Computed values

We ran WC on SrSiO3 (strontium metasilicate) in Pm-3m and found that its cell volume V is 48.83 Å³, its number of atoms in the cell is 5 and its volume per atom is 9.766 Å³.
When Ti2VSi2 in P4/mbm is calculated with r2SCAN, the unit cell volume (Z = 2) is 144.6 Å³.
We ran HSE06+D3 on ordered SbScSe1.5Te1.5 in R3m and found that its volume of the unit cell (hexagonal axes, 30 atoms) is 828.8 Å³.
We ran r2SCAN on SbAsOS2 in P21/c and found that its unit cell volume (Z = 4) is 424.2 Å³.
When Cd3Tl in R-3m is calculated with PBE, the unit cell volume (hexagonal axes) is 300.7 Å³ and the number of atoms in the cell is 12.
When MnIn in P4/mmm is calculated with AM05, the unit cell volume (Z = 1) is 32.51 Å³.
When Ge4S5Se3 in Cm is calculated with SevenNet-l3i5 (machine-learned potential), the conventional cell volume is 518.3 Å³ and the number of atoms in the cell is 24.
We ran r²SCAN+U on CdFe2Mo2O10 in P21/c and found that its unit-cell volume (60 atoms) is 775.8 Å³ and its volume per atom is 12.93 Å³.
We ran r2SCAN on Y3Zr in Pmm2 and found that its conventional cell volume is 120.8 Å³ and its number of formula units Z is 1.
When NaScSe2 in P3m1 is calculated with PET-OMat-S (machine-learned potential), the unit cell volume (Z = 1) is 103.6 Å³.
When W2NbCN2 in Pm is calculated with r2SCAN, the unit cell volume (6 atoms) is 67.21 Å³ and the volume per atom is 11.20 Å³.
When ordered Cd0.4Zn0.6O in I-4m2 is calculated with r²SCAN+rVV10, the conventional cell volume (20 atoms) is 265.7 Å³ and the volume per atom is 13.28 Å³.
We ran r²SCAN+rVV10 on Na3Zn2O4 in Pnnm and found that its unit cell volume (Z = 2) is 218.2 Å³.
When rock-salt strontium sulfide in Fm-3m is calculated with PBE, the unit-cell volume is 222.6 Å³ and the number of atoms in the cell is 8.
When Ta5Ni in Cmmm is calculated with PBEsol, the unit cell volume is 197.8 Å³ and the number of atoms in the cell is 12.
We ran SevenNet-l3i5 (machine-learned potential) on Mn3Al in Fm-3m (remark: not the ground state) and found that its volume of the conventional unit cell (Z = 4) is 186.4 Å³ and its volume per atom is 11.65 Å³.
We ran r2SCAN on CrS (chromium(II) sulfide) in P63/mmc (remark: not the ground state) and found that its volume of the conventional unit cell (Z = 2) is 66.84 Å³.
We ran PET-OMAD-S (machine-learned potential) on TiMo3 in P4/mmm and found that its volume of the unit cell is 60.90 Å³ and its number of atoms in the cell is 4.
We ran PBE on hexagonal lithium antimonide in P63/mmc and found that its volume of the unit cell is 158.7 Å³ and its number of atoms in the cell is 8.
When YFe2Si3 in P-3m1 is calculated with PBEsol, the conventional cell volume is 84.72 Å³ and the number of atoms in the cell is 6.
When HfTi3O8 in P-4m2 is calculated with PET-MAD-S 1.6 (machine-learned potential), the cell volume is 144.3 Å³ and the number of formula units Z is 1.
We ran LDA on CsLiTe in P-6m2 and found that its conventional cell volume is 103.1 Å³, its number of formula units Z is 1 and its volume per atom is 34.38 Å³.
When FeSi in P21/c is calculated with r2SCAN, the unit cell volume (8 atoms) is 86.54 Å³.
We ran vdW-DF-cx on Bi26ThSe19S3 in R3 and found that its volume of the unit cell (hexagonal axes) is 4351 Å³, its number of atoms in the cell is 147 and its volume per atom is 29.60 Å³.
We ran r²SCAN+D3(BJ) on ordered TaReS3.5Se0.5 in P3m1 and found that its unit cell volume is 227.9 Å³ and its number of atoms in the cell is 12.
We ran MACE-MPA-0 (machine-learned potential) on Sr2PbO4-type cadmium stannate and found that its volume of the conventional unit cell is 184.8 Å³ and its number of atoms in the cell is 14.
We ran PBE on ZrBr (zirconium monobromide) in R-3m and found that its unit cell volume (hexagonal axes, Z = 6) is 339.8 Å³ and its volume per atom is 28.32 Å³.
When Li2MoF5 in C2/m is calculated with r2SCAN, the unit cell volume (16 atoms) is 196.0 Å³.
We ran PBEsol on half-Heusler TiCoSn and found that its cell volume V (Z = 4) is 202.6 Å³.
When HfCuSn in F-43m is calculated with vdW-DF3-opt1, the unit cell volume is 230.2 Å³ and the number of atoms in the cell is 12.
When BiIrSe in P213 is calculated with r2SCAN, the cell volume is 255.4 Å³, the number of atoms in the cell is 12 and the volume per atom is 21.28 Å³.
When NiO2 (nickel dioxide) in Fd-3m is calculated with r²SCAN+U, the cell volume (Z = 16) is 480.5 Å³ and the volume per atom is 10.01 Å³.